Crystal & Space group & Theory & Formation energy relative to the convex hull [meV atom⁻¹] & E$_{coh}$ [eV per atom] & DOS at the Fermi level [per eV per atom] & γ$_{band}$ [mJ/(mol K²)] & ρ [g/cc] & E$_{form}$ (SOC) [eV per atom] \\
\hline
Ag$_4$Te & No. 87 & r2SCAN & 98 & 2.71 & 0.14 & 1.70 & 9.37 & 0.040 \\